Computed values

## Ba2InBi4 [I4/mmm]
r2SCAN+rVV10 results
reflectance (450 nm): 61 %
reflectance (550 nm): 65 %
reflectance (633 nm): 70 %
reflectance (650 nm): 70 %

## I41/amd YSi2(001) on F-43m GaN(100)
r2SCAN+rVV10 results
shortest distance across: 1.80 Å
interface dipole: 1.80 eV

## cubic BN [F-43m, No. 216], (O<sub>N</sub> + Be<sub>B</sub>) complex
r2SCAN results
binding energy (positive if they attract) (Be_B(-1) + O_N(+1) → Be_B–O_N(0)): 1.50 eV

## Sr4PtO6 [R-3c]
r2SCAN results
calculated band gap: 2.66 eV

## cubic GeV<sub>4</sub>S<sub>8</sub>
r2SCAN results
remark: the magnetic order is undecided
net magnetic moment: 0.00 μB/atom

## BiSbTe3 [R3m], F on Te's site, site 3a at 0 0 0.39, in the growth that favours it most
r2SCAN+rVV10 with HSE06 band edges results
remark: further charges may be stable
formation energy with Fermi level at valence band top (charge +1): 0.77 eV
formation energy with Fermi level at valence band top (charge -1): 1.95 eV

## orthorhombic Cs<sub>2</sub>TeOF<sub>4</sub> [Cmcm, No. 63]
r2SCAN results
strongest infrared line: 343 cm-1
strongest infrared line's intensity: 686 km/mol
total infrared intensity: 2065 km/mol
highest polar longitudinal frequency: 853 cm-1

## orthorhombic Na<sub>5</sub>CrBr<sub>8</sub> [Cmmm, No. 65]
r2SCAN+U+rVV10 results
hole mass (along a): 2.4 m_e
hole mass (along b): 12 m_e
hole mass (along c): 14 m_e